DFT results

| Crystal | Symmetry | Case | Functional | S at carrier concentration 1e+18 cm⁻³ and T = 300 K [μV/K] | S at carrier concentration 1e+19 cm⁻³ and T = 300 K [μV/K] | S at carrier concentration 1e+20 cm⁻³ and T = 300 K [μV/K] | S at carrier concentration 1e+21 cm⁻³ and T = 300 K [μV/K] |
|---|---|---|---|---|---|---|---|
| TlAgI₂ | #140 | positive charge carriers (holes) | HSE06 + spin-orbit coupling | 423 | 232 | 85 | 62 |